Simulation summary

Within r²SCAN+U, a randomly substituted solid solution of CaVxRh1−xO3 (x = 0.25) [#62] is found to have a mixing energy of -21.9 meV/atom, an interaction parameter of -0.583 eV per shared site, a net spin moment of 0.10 μB/atom, a density of 5.31 g/cm³ and a volume above Vegard's law of -0.1 %.
Na2PdF4 [#14] was studied in r²SCAN, where its energy of formation equals -2.34 eV per atom.
F_{Te} in Cu2ZnGeTe3S [#8] (Wyckoff position 2a (0.61, 0, 0.2)) was studied in HSE06, where its transition level above valence band (+1/-1) equals 0.34 eV and its transition level below conduction band (+1/-1) equals 0.15 eV.
Sc3Ag2In [#123] was studied in r²SCAN, where its states at the Fermi level per eV per atom of its element (Sc 3d) equals 1.05, its states at the Fermi level per eV per atom of its element (Ag 4d) equals 0.072, its states at the Fermi level per eV per atom of its element (In 5s) equals 0.022 and its states at the Fermi level per eV per atom of its element (In 5p) equals 0.23.